Computed values

Crystal & Space group & Functional & Remark & Formation energy from the elements [eV/atom] \\
\hline
Ta4V6SnSi & P-3m1 & LDA & doubtful: it includes the strain energy of another functional's geometry & -0.2 \\
calcium ruthenium iridium silicide CaRuIrSi$_{2}$ & I$\bar{4}$m2, No. 119 & HSE06 & - & -1.0 \\